Calculated properties

Task: estimate the r²SCAN+rVV10 result for CoInI₃ (C2/m).
Answer: unit cell volume 751.6 Å³ and number of formula units Z 4

Task: estimate the r²SCAN+rVV10 result for CoPt3 (Pm-3m).
Answer: unit cell volume 57.32 Å³, number of atoms in the cell 4 and volume per atom 14.33 Å³

Q: What does HSE give for Al3GaC2O2 (Fmm2)?
A: The unit cell volume is 364.2 Å³ and the number of formula units Z is 4.

Q: What does r²SCAN give for Nb₃Ge₅ (C2/c)?
A: The unit cell volume is 536.0 Å³, the number of atoms in the cell is 32 and the volume per atom is 16.75 Å³.

Task: estimate the r²SCAN result for W₄V₅Nb (P4/mmm).
Answer: unit cell volume 146.6 Å³ and number of atoms in the cell 10

Q: What does GGA-PBEsol give for GaInLa₂ (P4/mmm)?
A: The unit cell volume is 110.1 Å³ and the number of atoms in the cell is 4.

Q: What does GGA-PBE give for FeTa3O2 (Cmcm)?
A: The unit cell volume (Z = 4) is 305.8 Å³.

Q: What does PBEsol+U give for CeCs₂Cl₆ (Fm3̄m)?
A: The unit cell volume is 1171 Å³ and the number of formula units Z is 4.

Task: estimate the DFT-LDA result for AgCuSc₂ (Fm3̄m).
Answer: unit cell volume 278.6 Å³ and number of formula units Z 4

Task: estimate the GGA-PBEsol result for luzonite-type Ga₃InN₄.
Answer: unit cell volume 98.51 Å³, number of formula units Z 1 and volume per atom 12.31 Å³

Q: What does GGA-PBEsol give for Fe₄Sr₃O₉ (Pm)?
A: The unit cell volume is 442.2 Å³, the number of atoms in the cell is 32 and the volume per atom is 13.82 Å³.

Q: What does GGA-PBEsol give for SnLi₂MgSe₃Te (Cm)?
A: The unit cell volume (16 atoms) is 426.1 Å³.